## Mg10GeBi [#5]
AM05 results
cell volume V (Z = 2): 538.4 Å³

## SrCr5S8 [Cm]
r²SCAN results
cell volume V (Z = 2): 509.0 Å³

## Mn3Co [#123]
r²SCAN results
cell volume V (4 atoms): 51.68 Å³

## CsLaS2 [#166]
r2SCAN+rVV10 results
cell volume V (hexagonal axes): 387.5 Å³
number of formula units Z: 3

## ScMgAu2 [P4/mmm]
MS-B86bl results
cell volume V (Z = 1): 74.45 Å³

## RbAuClF2 [#12]
rev-vdW-DF2 results
cell volume V: 483.5 Å³
number of atoms in the cell: 20
volume per atom: 24.17 Å³

## C16H11ClO [#1]
rVV10 results
cell volume V (Z = 1): 287.2 Å³

## PbSnF8 [#65]
r²SCAN results
cell volume V: 277.8 Å³
number of atoms in the cell: 20

## La2MoO6 [#68]
PET-OMat-S (machine-learned potential) results
cell volume V (Z = 4): 549.5 Å³

## delafossite InCuO2 [#166]
PET-OMat-S (machine-learned potential) results
cell volume V (hexagonal axes): 170.9 Å³
number of atoms in the cell: 12

## Hg4ZnTe5 [I-4m2]
GGA-PBE results
cell volume V: 706.5 Å³
number of formula units Z: 2

## YZnAl [P-3m1]
DFT-LDA results
cell volume V: 117.1 Å³
number of formula units Z: 2

## Fe2Ni7 [#162]
r²SCAN results
cell volume V (9 atoms): 97.38 Å³
volume per atom: 10.82 Å³

## Cu3Ga3Se4Br4 [P-4]
r²SCAN results
cell volume V: 352.5 Å³
number of atoms in the cell: 14

## AuCu4In [F-43m]
GGA-PBEsol results
cell volume V (24 atoms): 331.4 Å³

## lead(II) zirconate [#62]
GGA-PBE results
cell volume V: 288.3 Å³
number of atoms in the cell: 20
volume per atom: 14.42 Å³

## Hf2Zr3S7Se3 [#8]
r2SCAN+rVV10 results
cell volume V: 706.5 Å³
number of formula units Z: 2
volume per atom: 23.55 Å³

## Y3TiO6 [#146]
GGA-PBEsol results
cell volume V (hexagonal axes): 393.4 Å³
number of atoms in the cell: 30

## K2Au2SnS4 [#2]
HSE results
remark: it relaxed far from the starting structure
cell volume V: 581.6 Å³
number of atoms in the cell: 18

## ScSnTe [P4/nmm]
r²SCAN results
cell volume V: 151.7 Å³
number of atoms in the cell: 6

## hafnium silicon telluride [#139]
r2SCAN+D4 results
cell volume V (12 atoms): 274.0 Å³

## Mg6Co7 [#166]
GGA-PBE results
cell volume V (hexagonal axes, Z = 3): 563.2 Å³

## dibarium stannate [#55]
rigid-ion Morse (force field) results
remark: doubtful: it relaxed to a cell whose proportions differ from the given one's by over 8%
cell volume V: 236.9 Å³
number of formula units Z: 2

## CoNi4 [#12]
MEAM (force field) results
cell volume V: 109.5 Å³
number of atoms in the cell: 10